Rh6VO4(PO4)5 (space group C2) | r²SCAN | average LO phonon energy: 82 meV | clamped-ion dielectric constant ε∞ for polaron modeling: 5.05 | static dielectric constant ε0 in the Fröhlich polaron model: 7.4